Simulation summary

Compound  Space group  Case  Theory  Result
K2Pd3Te4  Fmmm  (001) surface, 13.5 Å film  HSEsol  calculated bandgap 1.04 eV
Pd<sub>2</sub>Al  Pnma, no. 62  temp. 600 K  r2SCAN meta-GGA  ω at 50% κ<sub>ph</sub> accumulation 60 cm⁻¹; ω at 90% κ<sub>ph</sub> accumulation 140 cm⁻¹